Simulation summary

[PET-OMAD-S (machine-learned potential)] Sr2HfTiO6 (Fm-3m): unit-cell volume = 508.6 Å³, number of formula units Z = 4, volume per atom = 12.71 Å³
[r2SCAN] orthorhombic TiTaGe₂Si₂ (F222): unit-cell volume = 362.0 Å³, number of atoms in the cell = 24
[PBEsol] monoclinic SnGe₃Si₂N₈ (Pm): unit-cell volume = 172.2 Å³, number of formula units Z = 1
[HISS] trigonal Sn₂Ge₄SeTe₅ (P3m1): unit-cell volume (12 atoms) = 345.4 Å³
[GFN1-xTB (tight binding)] orthorhombic In₅As₄Sb (Imm2): unit-cell volume = 585.7 Å³, number of atoms in the cell = 20
[LDA] Au (Im-3m): unit-cell volume = 33.66 Å³, number of atoms in the cell = 2
[MACE-MPA-0 (machine-learned potential)] cassiterite (tin dioxide): unit-cell volume = 75.20 Å³, number of atoms in the cell = 6
[PET-MAD-S 1.6 (machine-learned potential)] tetragonal silicon diselenide (I4̄2d): unit-cell volume (12 atoms) = 313.8 Å³
[PET-MAD-S 1.6 (machine-learned potential)] tetragonal Sc₄Zr₂ZnGaC₂ (I4/mmm): unit-cell volume = 356.2 Å³, number of atoms in the cell = 20, volume per atom = 17.81 Å³
[HSE06] tetragonal AgMg₂AlTe₄ (I4̄): unit-cell volume = 516.6 Å³, number of atoms in the cell = 16
[r2SCAN] monoclinic BaZnPtTe₃ (P2/m): unit-cell volume = 725.0 Å³, number of atoms in the cell = 24, volume per atom = 30.21 Å³
[PBEsol] tetragonal Mo₂PtRh (I4/mmm): unit-cell volume (8 atoms) = 116.5 Å³, volume per atom = 14.56 Å³
[PBEsol] cubic Rb₃SbBr₆ (Fm3̄m): unit-cell volume = 1682 Å³, number of formula units Z = 4, volume per atom = 42.05 Å³
[r2SCAN] orthorhombic YScGa₂ (Amm2): unit-cell volume (8 atoms) = 175.8 Å³
[PBEsol] KInS2 (Pna21): unit-cell volume (Z = 4) = 443.2 Å³
[r2SCAN] trigonal calcium thioaluminate (P3̄m1): unit-cell volume (Z = 1) = 159.0 Å³
[LDA] Hg4Cu (I4/mmm): unit-cell volume = 194.8 Å³, number of atoms in the cell = 10
[r2SCAN+D3(BJ)] trigonal WNb₃S₄Se₂Te₂ (P3m1): unit-cell volume (24 atoms) = 513.3 Å³, volume per atom = 21.39 Å³
[r2SCAN] rhombohedral ScCuAu₄Zn₂ (R3̄m): unit-cell volume (hexagonal axes, Z = 3) = 389.8 Å³
[PET-MAD-S 1.6+D3(BJ) (machine-learned potential)] hexagonal MoSn₂ (P6₂22): unit-cell volume (9 atoms) = 171.3 Å³, volume per atom = 19.03 Å³
[r2SCAN] Ca2LiGa3Al4 (P-4m2): unit-cell volume = 199.1 Å³, number of atoms in the cell = 10, volume per atom = 19.91 Å³
[EAM (force field)] TiAl8 (I4/mmm): unit-cell volume = 303.1 Å³, number of atoms in the cell = 18
[PBEsol] KInPo (P21/m): unit-cell volume = 229.8 Å³, number of atoms in the cell = 6
[PET-OMAD-S (machine-learned potential)] hexagonal Sc₅Al₃C (P6₃/mcm): unit-cell volume (18 atoms) = 343.5 Å³
[r2SCAN] trigonal Mg₄AlSbTe₄ (P3m1): unit-cell volume = 328.4 Å³, number of atoms in the cell = 10, volume per atom = 32.84 Å³
[r2SCAN+U] NiIn3O6 (P-31m): unit-cell volume (Z = 1) = 131.3 Å³
[r2SCAN+rVV10] trigonal Gd₂SiAt₂ (P3̄m1): unit-cell volume (Z = 1) = 172.6 Å³, volume per atom = 34.52 Å³
[r2SCAN+rVV10] In2PSb (R3m): unit-cell volume (hexagonal axes, 24 atoms) = 717.7 Å³, volume per atom = 29.90 Å³
[r2SCAN] tetragonal BaNi2As2 (I4/mmm): unit-cell volume (Z = 2) = 200.7 Å³
[r2SCAN+rVV10] Ba2Ag2ThSe5 (C2/m): unit-cell volume (Z = 2) = 570.2 Å³
[HISS] triclinic KYIn₂I₅Cl (P1): unit-cell volume = 450.1 Å³, number of atoms in the cell = 10
[LDA] rhombohedral Ag₂HfWO₆ (R3̄): unit-cell volume (hexagonal axes, Z = 3) = 352.8 Å³